Computed values

- LaPtAl$_3$ (I4mm): r2SCAN total magnetic moment 0.00 μB per formula unit
- ScHf$_2$As$_3$Se$_6$ (P-31m): r2SCAN total magnetic moment 0.00 μB per formula unit
- Ba2FeO4 (P21/c): r2SCAN total magnetic moment 0.00 μB per formula unit
- orthorhombic LaInO$_3$ (Pnma): r2SCAN+rVV10 total magnetic moment 0.00 μB per formula unit
- NaAg$_2$RhF$_8$ (P-1): r2SCAN total magnetic moment 0.00 μB per formula unit
- NaVO3 (R3c): r2SCAN total magnetic moment 0.00 μB per formula unit
- MgCd3Se4 (P-43m): r2SCAN total magnetic moment 0.00 μB per formula unit
- CsTaO$_3$ (Pbcm): r2SCAN total magnetic moment 0.00 μB per formula unit
- CaFeGa$_4$ (Pmma): r2SCAN total magnetic moment 0.00 μB per formula unit
- In3WO6 (P-1): r2SCAN+rVV10 total magnetic moment 0.00 μB per formula unit
- Sr2MnSi2O7 (P-421m): r2SCAN total magnetic moment 0.00 μB per formula unit
- CaSn(CO$_3$)$_2$ (P2$_1$): r2SCAN+rVV10 total magnetic moment 0.00 μB per formula unit
- Mg$_2$Ni$_3$O$_8$ (C2/m): r2SCAN+U total magnetic moment 0.00 μB per formula unit
- AuNiF$_6$ (R-3): HSE06 total magnetic moment 1.00 μB per formula unit
- hexagonal Y$_2$O$_2$S (P-3m1): HSE06 total magnetic moment 0.00 μB per formula unit
- Li$_2$PtO$_2$ (Immm): r2SCAN total magnetic moment 0.00 μB per formula unit
- Ba$_3$Rh$_5$In (R-3m): r2SCAN total magnetic moment 0.00 μB per formula unit
- β-Li$_3$PO$_4$ (Pmn2$_1$): HSE06 total magnetic moment 0.00 μB per formula unit
- Rb2Cu2ZrS4 (P42/mcm): r2SCAN+rVV10 total magnetic moment 0.00 μB per formula unit
- Zr3In2C2Bi2 (R-3m): r2SCAN total magnetic moment 0.00 μB per formula unit
- Np$_2$S$_3$ (Pnma): r2SCAN total magnetic moment 8.0 μB per formula unit
- AmCl$_3$ (P6$_3$/m): OFR2 total magnetic moment 6.0 μB per formula unit
- HoRu2Ge2 (I4/mmm): PW91 (remark: other calculations of this phase find no net moment) total magnetic moment 3.66 μB per formula unit
- CoAl (Cm): PBEsol total magnetic moment 0.25 μB per formula unit
- AgFeF$_4$ (P2$_1$/c): PBE+U total magnetic moment 0.00 μB per formula unit
- Sr$_2$Zn$_3$Si (Imm2): r2SCAN total magnetic moment 0.00 μB per formula unit
- In$_3$Mo$_4$Se$_8$ (R-3m): r2SCAN total magnetic moment 0.00 μB per formula unit
- VTeClBr (Imm2): PBE+D3(BJ) (remark: another spin order may be lower) total magnetic moment 1.78 μB per formula unit
- RbK3S2 (R3m): r2SCAN total magnetic moment 0.00 μB per formula unit
- NaCaScF$_6$ (P3): r2SCAN total magnetic moment 0.00 μB per formula unit
- ZnGa2SnP4 (P-42m): r2SCAN total magnetic moment 0.00 μB per formula unit
- LiCa$_4$SbAs$_2$O (I4/mcm): r2SCAN+rVV10 total magnetic moment 0.00 μB per formula unit